MgNi$_{3}$H$_{6}$(10$\bar{1}$7) surface (R3), spin-unpolarized
functional: DFT (r2SCAN)
surface energy: 0.77 J/m²